Compound & Space group & Method & Result \\
\hline
Cd14Au3Sr2 & R-3m & DFT-r2SCAN & cell volume (hexagonal axes, 57 atoms) 1281 Å³; volume per atom 22.47 Å³ \\
D03 SnNi3 & - & DFT-PBE & cell volume 209.4 Å³; number of atoms in the cell 16 \\
Cd3HgS4 & Amm2 & vdW-DF3-opt1 & cell volume (16 atoms) 404.5 Å³ \\
Hg5CdS5Se & P3m1 & PET-OMAD-S (machine-learned potential) & cell volume (Z = 1) 309.3 Å³ \\
Au6Sn2BiSb3 & Amm2 & DFT-PBEsol & cell volume 553.0 Å³; number of formula units Z 2 \\
HfMgF6 & Fm-3m & PET-MAD-S 1.6 (machine-learned potential) & cell volume 503.6 Å³; number of atoms in the cell 32 \\
InBe2Si2N5 & C2 & DFT-r2SCAN & cell volume 190.6 Å³; number of formula units Z 2 \\
CuSiO3 (copper metasilicate) & R3c & BLYP+D3(BJ) & cell volume (hexagonal axes) 259.2 Å³; number of atoms in the cell 30; volume per atom 8.639 Å³ \\
Ga3RuMg3Ge2 & P-62m & DFT (LDA) & cell volume 151.0 Å³; number of formula units Z 1 \\
Ti4ZrTe10 & P-3m1 & r²SCAN+D3(BJ) & cell volume (15 atoms) 414.6 Å³ \\
CdMg3Te4 & P-4m2 & DFT-PBEsol & cell volume (8 atoms) 267.7 Å³ \\
CrTe3 & P21/c & r²SCAN+rVV10 & cell volume 934.1 Å³; number of atoms in the cell 32; volume per atom 29.19 Å³ \\
ZrVGe & I4/mmm & DFT-r2SCAN & cell volume (12 atoms) 205.6 Å³ \\
RuMnTiZr & F-43m & DFT-PBEsol & cell volume (Z = 4) 237.5 Å³; volume per atom 14.85 Å³ \\
hcp silver & - & DFT (LDA) & cell volume 32.71 Å³; number of atoms in the cell 2 \\
Ca2O2Br2Cl & Cm & r²SCAN+rVV10 & cell volume 310.6 Å³; number of formula units Z 2 \\